DFT results

DFT (PBEsol) run on BaAgZnGa₂ (No. 119) finished: volume of the unit cell (Z = 2) = 219.1 Å³
DFT (r2SCAN) run on Na2Pb2O3 (C2) finished: volume of the unit cell (Z = 4) = 509.9 Å³